DFT results

Compound, Space group, Functional, Remark, Strongest Raman line above 50 cm⁻¹ [cm⁻¹]
ZrSiO4, I41/amd, DFT (r2SCAN), with a line 79% as strong at 347 cm⁻¹, 1011